With r2SCAN+rVV10, we obtain for Ba8BiP4 [C2/m, no. 12] (remark: metallic, and in good metals electrons carry most of the heat) a longitudinal sound speed of 2.59 km/s, a transverse sound speed of 1.25 km/s, a mean sound speed of 1.41 km/s, a Debye temperature of 115 K and a minimum lattice thermal conductivity of 0.21 W/(m K).